Calculated properties

Q: What does DFT-r2SCAN give for ZnSc₂Y (Immm, orthorhombic)?
A: The average QTAIM charge of Zn is -2.10 e.

Q: What does DFT-r2SCAN give for SnCdMgO₄ (Imma, orthorhombic)?
A: The average QTAIM charge of Mg is 1.76 e, the average QTAIM charge of Cd is 1.27 e, the average QTAIM charge of Sn is 2.51 e and the average QTAIM charge of O is -1.39 e.